Computed values

Ba$_{3}$Lu$_{4}$O$_{9}$ in No. 155
functional: DFT (r2SCAN)
cell volume (hexagonal axes): 775.7 Å³
number of formula units Z: 3

AgSe$_{16}$W$_{7}$ in No. 8
functional: r2SCAN+rVV10
cell volume (48 atoms): 1018 Å³
volume per atom: 21.20 Å³

F$_{8}$Mg$_{3}$Zn in No. 65
functional: DFT (PBEsol)
cell volume: 266.1 Å³
number of formula units Z: 2

BiInTe2 in R-3m
functional: DFT (r2SCAN)
cell volume (hexagonal axes, 12 atoms): 404.2 Å³